{"formula": "tetragonal Mg4Hg3Ga", "sg": "#123", "xc": "r²SCAN", "unit-cell volume (8 atoms) [Å³]": 161.0, "volume per atom [Å³]": 20.12}
{"formula": "monoclinic ordered Hg0.5Zn0.5S0.5Se0.5", "sg": "#8", "xc": "N12", "unit-cell volume [Å³]": 383.5, "number of atoms in the cell": 16}
{"formula": "orthorhombic SrCu2O4", "sg": "#65", "xc": "HSE06", "unit-cell volume (Z = 2) [Å³]": 196.7, "volume per atom [Å³]": 14.05}
{"formula": "tetragonal ordered Sn0.5Ge0.5O2", "sg": "#109", "xc": "rigid-ion Morse (force field)", "unit-cell volume (24 atoms) [Å³]": 256.5, "volume per atom [Å³]": 10.69}